Calculated properties

Crystal, Space group, Method, Result
SnSi3C2Ge2, "P-4m2, no. 115", PET-MAD-S 1.6 (machine-learned potential), unit cell volume (8 atoms) 129.5 Å³
dipotassium hexachlorotungstate, "Fm-3m, no. 225", GGA-PBE, unit cell volume (Z = 4) 997.0 Å³; volume per atom 27.69 Å³
Na2LaPuS4, "P2/m, no. 10", r²SCAN, unit-cell volume 197.9 Å³; number of atoms in the cell 8
post-perovskite calcium metastannate, -, r2SCAN+D3(BJ)-ATM, unit cell volume (20 atoms) 241.7 Å³
Mg2Sb, "I4/mmm, no. 139", PET-OMAD-S (machine-learned potential), cell volume V 277.6 Å³; number of formula units Z 4
GaAl2BN4, "I-4, no. 82", r²SCAN, unit-cell volume (Z = 2) 150.0 Å³
LaO2, "C2/m, no. 12", optB88-vdW, unit cell volume (12 atoms) 188.6 Å³
ordered Pd2Ge0.5Sn0.5, "P-6m2, no. 187", GGA-PBEsol, unit-cell volume (6 atoms) 93.38 Å³; volume per atom 15.56 Å³
dipotassium disilicate, "I41/a, no. 88", MACE-MPA-0 (machine-learned potential), unit cell volume (72 atoms) 1213 Å³
Ta3Sb, Pm-3n, r²SCAN, unit cell volume 146.3 Å³; number of formula units Z 2
MgLi2SnSe4, "I-4, no. 82", PET-MAD-S 1.6 (machine-learned potential), cell volume V (Z = 2) 413.2 Å³
lanthanum oxytelluride, "I4/mmm, no. 139", r²SCAN, cell volume (10 atoms) 224.4 Å³; volume per atom 22.44 Å³
Y2Ru2Al, "P4/mbm, no. 127", r²SCAN, cell volume V 198.6 Å³; number of formula units Z 2; volume per atom 19.86 Å³
Ru3CuZn4, "Cmcm, no. 63", PET-OMat-S (machine-learned potential), conventional cell volume 436.9 Å³; number of formula units Z 4
ZnBe2Te3, Imm2, HSE06+D3, volume of the unit cell 278.0 Å³; number of formula units Z 2
Cs2RbScF6, "Fm-3m, no. 225", r²SCAN, cell volume 823.2 Å³; number of atoms in the cell 40